AlAuS₂ (#140) by DFT-r2SCAN -> lowest optical phonon at the zone centre (negative if imaginary) -234.8 cm⁻¹
K₂Sb₂Th (#164) by HISS+SOC -> lowest optical phonon at the zone centre (negative if imaginary) 78.26 cm⁻¹
CaCu₃Ti₂ (#123) by SevenNet-0 (machine-learned potential) -> lowest optical phonon at the zone centre (negative if imaginary) 67.13 cm⁻¹
Pb5S4Te (P3m1) by DFT-PBEsol -> lowest optical phonon at the zone centre (negative if imaginary) 10.22 cm⁻¹
GaAsO₄ (gallium arsenate) (#20) by DFT-r2SCAN -> lowest optical phonon at the zone centre (negative if imaginary) 66.09 cm⁻¹
C₄HfSi₂W (#156) by PET-OMAD-S (machine-learned potential) -> lowest optical phonon at the zone centre (negative if imaginary) 63.84 cm⁻¹
Cu₅Pt₃ (#166) by PET-OMAD-S (machine-learned potential) -> lowest optical phonon at the zone centre (negative if imaginary) 67.02 cm⁻¹
GaMgYZn₂ (#119) by DFT-PBEsol -> lowest optical phonon at the zone centre (negative if imaginary) 98.90 cm⁻¹